| Compound | Space group | Theory | Result |
|---|---|---|---|
| SrGeF4 | No. 129 | r2SCAN+rVV10 | n-type DOS effective mass 2.2 mₑ; conduction band effective density of states N_c at 300 K 8e+19 per cm³; energy separation between the two lowest conduction bands 0.00 eV; hole mass 3.5 mₑ; m*_DOS,h 12 mₑ; VB effective density of states at 300 K 1.1e+21 per cm³ |
| Ba3OTe2 | No. 62 | r2SCAN+rVV10 | n-type DOS effective mass 0.59 mₑ; conduction band effective density of states N_c at 300 K 1.1e+19 per cm³; energy separation between the two lowest conduction bands 0.00 eV; hole mass 0.91 mₑ; m*_DOS,h 1.1 mₑ; VB effective density of states at 300 K 2.8e+19 per cm³ |
| SrNa2P4O12 | No. 125 | r²SCAN | n-type DOS effective mass 0.51 mₑ; conduction band effective density of states N_c at 300 K 9.1e+18 per cm³; energy separation between the two lowest conduction bands 1.45 eV; hole mass 2.6 mₑ; m*_DOS,h 2.3 mₑ; VB effective density of states at 300 K 8.7e+19 per cm³ |
| CoGeTeO6 | P-31c | r2SCAN+U | n-type DOS effective mass 0.35 mₑ; conduction band effective density of states N_c at 300 K 5.2e+18 per cm³; spacing of the two lowest conduction bands in the spin channel of the CBM 1.12 eV; hole mass 7.8 mₑ; m*_DOS,h 13 mₑ; VB effective density of states at 300 K 1.2e+21 per cm³ |
| Bi2Ba4S | No. 139 | r2SCAN+rVV10 | n-type DOS effective mass 0.54 mₑ; conduction band effective density of states N_c at 300 K 9.8e+18 per cm³; energy separation between the two lowest conduction bands 0.00 eV; hole mass 0.65 mₑ; m*_DOS,h 1.5 mₑ; VB effective density of states at 300 K 4.8e+19 per cm³ |
| Fe3MnLi4O8 | No. 12 | r2SCAN+U | n-type DOS effective mass 4.3 mₑ; conduction band effective density of states N_c at 300 K 2.2e+20 per cm³; spacing of the two lowest conduction bands in the spin channel of the CBM 0.06 eV; hole mass 4.3 mₑ; m*_DOS,h 7.6 mₑ; VB effective density of states at 300 K 5.3e+20 per cm³ |
| PbVF7 | P-1 | r2SCAN+rVV10 | n-type DOS effective mass 22 mₑ; conduction band effective density of states N_c at 300 K 2.6e+21 per cm³; energy separation between the two lowest conduction bands 0.00 eV; hole mass 5.2 mₑ; m*_DOS,h 5.1 mₑ; VB effective density of states at 300 K 2.9e+20 per cm³ |
| V3SbP6O24 | No. 1 | r²SCAN | n-type DOS effective mass 9.2 mₑ; conduction band effective density of states N_c at 300 K 7e+20 per cm³; spacing of the two lowest conduction bands in the spin channel of the CBM 0.07 eV; energy separation to the opposite-spin conduction band minimum 0.43 eV; hole mass 15 mₑ; m*_DOS,h 9.4 mₑ |
| InPd2Zr2Sb | No. 122 | r²SCAN | n-type DOS effective mass 1.4 mₑ; conduction band effective density of states N_c at 300 K 4.3e+19 per cm³; energy separation between the two lowest conduction bands 0.00 eV; hole mass 1.0 mₑ; m*_DOS,h 3.1 mₑ; VB effective density of states at 300 K 1.4e+20 per cm³ |
| olivine-type cadmium orthogermanate | No. 62 | r²SCAN | n-type DOS effective mass 0.26 mₑ; conduction band effective density of states N_c at 300 K 3.4e+18 per cm³; energy separation between the two lowest conduction bands 1.79 eV; hole mass 2.4 mₑ; m*_DOS,h 4.4 mₑ; VB effective density of states at 300 K 2.3e+20 per cm³ |
| Y2Ba3O6 | No. 55 | r²SCAN | n-type DOS effective mass 0.92 mₑ; conduction band effective density of states N_c at 300 K 2.2e+19 per cm³; energy separation between the two lowest conduction bands 0.00 eV; hole mass 3.1 mₑ; m*_DOS,h 4.2 mₑ; VB effective density of states at 300 K 2.2e+20 per cm³ |
| Sr2ScWO6 | R-3 | r2SCAN+U | n-type DOS effective mass 1.3 mₑ; conduction band effective density of states N_c at 300 K 3.8e+19 per cm³; spacing of the two lowest conduction bands in the spin channel of the CBM 0.00 eV; hole mass 2.9 mₑ; m*_DOS,h 6.0 mₑ; VB effective density of states at 300 K 3.7e+20 per cm³ |
| BaCu2SnSe4 (copper barium tin selenide) | No. 23 | r2SCAN+rVV10 | n-type DOS effective mass 0.43 mₑ; conduction band effective density of states N_c at 300 K 7e+18 per cm³; energy separation between the two lowest conduction bands 1.48 eV; hole mass 0.60 mₑ; m*_DOS,h 0.62 mₑ; VB effective density of states at 300 K 1.2e+19 per cm³ |
| LaOF | F-43m | r²SCAN | n-type DOS effective mass 20 mₑ; conduction band effective density of states N_c at 300 K 2.2e+21 per cm³; energy separation between the two lowest conduction bands 0.50 eV; hole mass 8.0 mₑ; m*_DOS,h 24 mₑ; VB effective density of states at 300 K 2.9e+21 per cm³ |
| Fe(SeO4)F | C2/c | r2SCAN+U | n-type DOS effective mass 4.1 mₑ; conduction band effective density of states N_c at 300 K 2.1e+20 per cm³; spacing of the two lowest conduction bands in the spin channel of the CBM 0.09 eV; hole mass 3.2 mₑ; m*_DOS,h 4.1 mₑ; VB effective density of states at 300 K 2.1e+20 per cm³ |
| GaKPH | No. 156 | r²SCAN | n-type DOS effective mass 0.21 mₑ; conduction band effective density of states N_c at 300 K 2.4e+18 per cm³; energy separation between the two lowest conduction bands 1.69 eV; hole mass 0.67 mₑ; m*_DOS,h 2.5 mₑ; VB effective density of states at 300 K 1e+20 per cm³ |